Calculated properties

- orthorhombic palladium monosilicide, dilute As solute: r2SCAN meta-GGA (remark: it replaces Si; with a chemical potential of 0.0 eV for the replaced atom) dissolution energy from the elemental solute 0.66 eV
- NiAl$_5$ (space group I4/mcm, #140): TM electronic density of states near the Fermi level (within about 0.4 eV) 0.290 states/eV per atom
- NbCo$_3$Al$_2$ (space group P4/mmm, #123), at a pressure of 5 GPa: HSEsol electronic density of states near the Fermi level (within about 0.2 eV) 0.299 states/eV per atom
- Cs$_2$SiP$_2$ (space group Ibam, #72), holes: r2SCAN + spin-orbit coupling maximum PF/τ at 300 K 4.9 ×10¹⁰ W/(m K² s), maximum PF/τ at 600 K 14 ×10¹⁰ W/(m K² s), maximum PF/τ at 900 K 20 ×10¹⁰ W/(m K² s)
- Tl$_2$ICl (space group Amm2, #38), (001) biaxial strain, ε = -0.5%: r2SCAN+rVV10 lowest q = 0 optical phonon frequency ν$_{opt}$ (minus sign if imaginary) 12.68 cm-1
- FeRh$_2$IrO$_8$ (space group Cmmm, #65): r2SCAN+U average Fe Bader charge 1.96 e, average Rh Bader charge 1.69 e, average Ir Bader charge 2.07 e, average O Bader charge -0.93 e
- VPt$_5$Ge (space group P4/mmm, #123): r2SCAN meta-GGA magnitude of the V spin magnetic moment with spin-orbit coupling 1.51 μB, spin contribution to the total magnetic moment with SOC 1.40 μB per formula unit
- LaAgAl4Ge2 (space group R-3m): r2SCAN meta-GGA unscreened Drude ħω_p 3.57 eV, minimum unscreened plasma energy over polarizations 1.85 eV, energy of the lowest-lying plasmon 14.23 eV, solar-weighted absorptance of an optically thick sample 49 %, daylight transmittance of a 10 nm film 18 %, width of the hyperbolic region 0.08 eV
- CdSiN2 (space group Pna21): r2SCAN meta-GGA Kurtz–Perry effective second-harmonic generation coefficient d$_{KP}$ 3.38 pm/V, maximum second-order NLO coefficient d for co-polarized fundamental and SH waves 5.73 pm/V, Miller coefficient 0.044 pm/V
- Sr6Pt2Au (space group P-31m), +2.4% biaxial strain in the (0001) plane: PET-MAD-S 1.6 (machine-learned potential) E$_{strain}$ 6.101 meV atom⁻¹, avg. in-plane stress (+ = tension) 1.030 GPa
- CaMg$_4$Ag$_2$ (space group P4$_2$/mnm, #136), neutral interstitial N, 28-atom host supercell, chemical potentials taken from the elemental phases: r2SCAN meta-GGA E$_f$ -0.5 eV
- InAl$_4$As$_4$Sb (space group R3m, #160): HSE06 hybrid DFT volume 25 Å³ per atom
- CuZr$_4$Se$_8$ (space group F-43m, #216): r2SCAN meta-GGA interband part of Im ε(ω) at a photon energy of 0.5 eV 1.1, interband part of Im ε(ω) at a photon energy of 0.75 eV 1.3, interband part of Im ε(ω) at a photon energy of 1 eV 1.6, interband part of Im ε(ω) at a photon energy of 1.25 eV 2.0, interband part of Im ε(ω) at a photon energy of 1.5 eV 3.7, interband part of Im ε(ω) at a photon energy of 2 eV 13
- TiNiPd$_2$ (space group P4/mmm, #123): r2SCAN meta-GGA lowest q = 0 optical phonon frequency ν$_{opt}$ (minus sign if imaginary) 129.6 cm-1
- La$_2$MnPd$_9$ (space group P4/mmm, #123): r2SCAN meta-GGA La 5d orbital occupancy per atom 2.2, centre of gravity of the occupied La 5d states with respect to the Fermi energy -2.94 eV, La 4f orbital occupancy per atom 0.3, centre of gravity of the occupied La 4f states with respect to the Fermi energy -2.35 eV, Mn 3d orbital occupancy per atom 5.4, centre of gravity of the occupied Mn 3d states with respect to the Fermi energy -2.98 eV
- GaAl$_2$B$_2$N$_5$ (space group Cm, #8), [001]–[010] shear strain: +1.8%: MS1 theoretical energy gap 3.5 eV